Computed values

## Ni₂Cu₃Ga (space group Cmcm, No. 63)
DFT-r2SCAN results
energy above the ground-state hull: 70 meV atom⁻¹
cohesive energy Ec: 4.08 eV atom⁻¹
DOS at EF: 0.41 per eV per atom
bare linear specific-heat coefficient γb: 5.88 mJ/(mol K²)
ρ_calc: 9.15 g/cm3

## Hf₆CuIn₂ (space group P-62m, No. 189)
DFT-r2SCAN results
energy above the ground-state hull: 27 meV atom⁻¹
cohesive energy Ec: 5.39 eV atom⁻¹
DOS at EF: 0.71 per eV per atom
bare linear specific-heat coefficient γb: 15.03 mJ/(mol K²)
ρ_calc: 12.01 g/cm3
energy of formation including the spin-orbit interaction: -0.182 eV atom⁻¹

## TiTa₂Si (space group Cmcm, No. 63)
DFT-r2SCAN results
energy above the ground-state hull: 98 meV atom⁻¹
cohesive energy Ec: 6.73 eV atom⁻¹
DOS at EF: 0.57 per eV per atom
bare linear specific-heat coefficient γb: 5.40 mJ/(mol K²)
ρ_calc: 10.8 g/cm3
energy of formation including the spin-orbit interaction: -0.422 eV atom⁻¹

## NiAuSb₄ (space group P2₁/c, No. 14)
DFT-r2SCAN results
energy above the ground-state hull: 11 meV atom⁻¹
cohesive energy Ec: 3.16 eV atom⁻¹
DOS at EF: 0.49 per eV per atom
bare linear specific-heat coefficient γb: 6.90 mJ/(mol K²)
ρ_calc: 9.02 g/cm3
energy of formation including the spin-orbit interaction: -0.122 eV atom⁻¹

## RbBaAg₂Te₄ (space group I4mm, No. 107)
r2SCAN+rVV10 results
energy above the ground-state hull: 0.0 meV atom⁻¹
cohesive energy Ec: 3.29 eV atom⁻¹
DOS at EF: 0.25 per eV per atom
bare linear specific-heat coefficient γb: 4.64 mJ/(mol K²)
ρ_calc: 6.21 g/cm3
energy of formation including the spin-orbit interaction: -0.863 eV atom⁻¹

## AgCrTaS₄ (space group Imma, No. 74)
DFT-r2SCAN results
energy above the ground-state hull: 69 meV atom⁻¹
cohesive energy Ec: 4.61 eV atom⁻¹
DOS at EF: 0.36 per eV per atom
bare linear specific-heat coefficient γb: 5.88 mJ/(mol K²)
ρ_calc: 5.66 g/cm3
energy of formation including the spin-orbit interaction: -0.873 eV atom⁻¹

## SrPdAl (space group P4/nmm, No. 129)
DFT-r2SCAN results
energy above the ground-state hull: 28 meV atom⁻¹
cohesive energy Ec: 3.81 eV atom⁻¹
DOS at EF: 0.61 per eV per atom
bare linear specific-heat coefficient γb: 4.29 mJ/(mol K²)
ρ_calc: 5.02 g/cm3

## Np3Si2 (space group P4/mbm)
DFT-r2SCAN results
energy above the ground-state hull: 0.0 meV atom⁻¹
cohesive energy Ec: 5.00 eV atom⁻¹
DOS at EF: 0.80 per eV per atom
bare linear specific-heat coefficient γb: 9.35 mJ/(mol K²)
ρ_calc: 10.63 g/cm3
energy of formation including the spin-orbit interaction: -0.458 eV atom⁻¹

## CaNi₂Rh₃ (space group P6/mmm, No. 191)
DFT-r2SCAN results
energy above the ground-state hull: 96 meV atom⁻¹
cohesive energy Ec: 4.75 eV atom⁻¹
DOS at EF: 1.04 per eV per atom
bare linear specific-heat coefficient γb: 14.64 mJ/(mol K²)
ρ_calc: 8.34 g/cm3

## In₃BiTe (space group P2₁/m, No. 11)
r2SCAN+rVV10 results
energy above the ground-state hull: 81 meV atom⁻¹
cohesive energy Ec: 2.71 eV atom⁻¹
DOS at EF: 0.02 per eV per atom
bare linear specific-heat coefficient γb: 0.30 mJ/(mol K²)
ρ_calc: 7.10 g/cm3
energy of formation including the spin-orbit interaction: -0.106 eV atom⁻¹

## Ca₂AgSi (space group P2₁/m, No. 11)
DFT-r2SCAN results
energy above the ground-state hull: 60 meV atom⁻¹
cohesive energy Ec: 3.33 eV atom⁻¹
DOS at EF: 0.59 per eV per atom
bare linear specific-heat coefficient γb: 5.56 mJ/(mol K²)
ρ_calc: 3.51 g/cm3

## Ti₆C₅ (space group C2/m, No. 12)
DFT-r2SCAN results
energy above the ground-state hull: 0.0 meV atom⁻¹
cohesive energy Ec: 7.00 eV atom⁻¹
DOS at EF: 0.27 per eV per atom
bare linear specific-heat coefficient γb: 6.9 mJ/(mol K²)
ρ_calc: 4.72 g/cm3